Q: What does DFT (PBEsol) give for orthorhombic Zn2PbMgTe4 [Amm2, orthorhombic]?
A: The conventional cell volume (Z = 2) is 535.6 Å³ and the volume per atom is 33.48 Å³.

Task: estimate the DFT (r2SCAN) result for orthorhombic SnAl2Mn3 [Cmmm, orthorhombic] (remark: doubtful).
Answer: conventional cell volume (12 atoms) 182.9 Å³

Task: estimate the r2SCAN+rVV10 result for rhombohedral HfAl2Se5 [R3m, rhombohedral].
Answer: conventional cell volume (hexagonal axes, 24 atoms) 571.2 Å³

Task: estimate the DFT (PBE) result for orthorhombic NiHfP [Pnma, orthorhombic].
Answer: conventional cell volume 166.3 Å³, number of formula units Z 4 and volume per atom 13.86 Å³

Task: estimate the DFT (r2SCAN) result for Cs3CaCu2F9 [P-3m1].
Answer: conventional cell volume (Z = 1) 236.7 Å³

Task: estimate the MACE-MPA-0 (machine-learned potential) result for tetragonal AgTi2Zr3 [P4/mmm, tetragonal].
Answer: conventional cell volume (Z = 1) 121.9 Å³

Task: estimate the PET-OMAD-S (machine-learned potential) result for tetragonal ZnMgSe2 [P-4m2, tetragonal].
Answer: conventional cell volume 96.90 Å³ and number of formula units Z 1

Q: What does MEAM (force field) give for tetragonal NiCoFe [I4mm, tetragonal]?
A: The conventional cell volume is 68.04 Å³, the number of atoms in the cell is 6 and the volume per atom is 11.34 Å³.

Task: estimate the DFT (PBEsol) result for hexagonal PbPd2 [P6_3/mmc, hexagonal].
Answer: conventional cell volume (Z = 2) 104.8 Å³ and volume per atom 17.47 Å³

Q: What does DFT (r2SCAN) give for cubic Rh3Th [Pm-3m, cubic]?
A: The conventional cell volume is 69.04 Å³ and the number of atoms in the cell is 4.

Task: estimate the r2SCAN+rVV10 result for trigonal Ni4Cu3Ge2 [P-3m1, trigonal].
Answer: conventional cell volume 101.7 Å³ and number of formula units Z 1

Task: estimate the SevenNet-0 (machine-learned potential) result for rhombohedral BiTiSc2O6 [R3, rhombohedral].
Answer: conventional cell volume (hexagonal axes, Z = 3) 382.8 Å³

Q: What does OFR2 give for tetragonal Sc2SbTe [P4/mmm, tetragonal]?
A: The conventional cell volume (Z = 1) is 98.91 Å³ and the volume per atom is 24.73 Å³.

Q: What does rev-vdW-DF2 give for Si2AsP [P-6m2]?
A: The conventional cell volume is 174.6 Å³ and the number of formula units Z is 2.

Q: What does DFT (PBE) give for TiMoN2 [P-3m1]?
A: The conventional cell volume (Z = 1) is 39.51 Å³.

Task: estimate the EAM (force field) result for tetragonal Al2CuNi [P4/mmm, tetragonal] (remark: doubtful: it relaxed to a cell whose proportions differ from the given one's by over 8%).
Answer: conventional cell volume 57.39 Å³, number of formula units Z 1 and volume per atom 14.35 Å³

Q: What does PET-OMAD-S (machine-learned potential) give for orthorhombic WAs [Cmcm, orthorhombic]?
A: The conventional cell volume is 376.2 Å³ and the number of atoms in the cell is 24.

Q: What does rev-vdW-DF2 give for rhombohedral ScGe2BiS5 [R3m, rhombohedral]?
A: The conventional cell volume (hexagonal axes) is 609.9 Å³ and the number of atoms in the cell is 27.

Q: What does DFT (r2SCAN) give for tetragonal W4Ge3 [P4/mmm, tetragonal]?
A: The conventional cell volume is 855.1 Å³ and the number of formula units Z is 8.

Q: What does r2SCAN+U give for Mg4NiO5 [P63/mmc]?
A: The conventional cell volume is 371.2 Å³, the number of atoms in the cell is 40 and the volume per atom is 9.280 Å³.

Q: What does DFT (PBEsol) give for BeTe [F-43m]?
A: The conventional cell volume is 176.8 Å³ and the number of formula units Z is 4.

Task: estimate the DFT (r2SCAN) result for rhombohedral Ti2Nb2C3 [R3m, rhombohedral].
Answer: conventional cell volume (hexagonal axes, Z = 3) 252.5 Å³

Q: What does r2SCAN+rVV10 give for rhombohedral thorium nitride fluoride (ThNF) [R-3m, rhombohedral]?
A: The conventional cell volume (hexagonal axes, 18 atoms) is 279.9 Å³.

Q: What does DFT (r2SCAN) give for cubic GaSr3O [Pm-3m, cubic]?
A: The conventional cell volume (5 atoms) is 134.3 Å³ and the volume per atom is 26.87 Å³.